First-principles data

SrLa4Te5 (space group I4/mmm) | the Boltzmann equation for a metal (r²SCAN, scaled by Ziman's formula, with PBEsol's spin-orbit correction) | phonon contribution to the resistivity at 77 K from Ziman's formula with the r2SCAN functional and any spin-orbit coupling (SOC) correction: 8.13 uOhm cm